{"formula": "PbZn11Mo12O48", "sg": "C2", "xc": "HSE06", "total magnetic moment per formula unit [μB]": 0.00}
{"formula": "Rb4YNp3S8", "sg": "R-3m", "xc": "r2SCAN+rVV10", "total spin moment [μB per formula unit]": 12.0}
{"formula": "VTiSi", "sg": "F-43m", "xc": "PBEsol", "remark": "another spin order may be lower", "total magnetic moment [μB per formula unit]": 3.31}
{"formula": "Fe2AlGe", "sg": "P4/mmm", "xc": "r2SCAN+SOC", "magnetic moment [μB/formula unit]": 0.30}
{"formula": "AlSb2", "sg": "Cmc2_1", "xc": "r2SCAN+rVV10", "magnetic moment [μB/formula unit]": 0.00}
{"formula": "MgPa3O8", "sg": "Pm-3m", "xc": "HSE06", "remark": "the magnetic order is undecided", "net magnetisation [μB per formula unit]": 0.00}
{"formula": "antifluorite disodium oxide", "xc": "r2SCAN+rVV10", "total magnetic moment per formula unit [μB]": 0.00}
{"formula": "CaTiV(PO4)3", "sg": "R3c", "xc": "r2SCAN+U", "remark": "the magnetic order is undecided", "magnetic moment [μB per formula unit]": 2.00}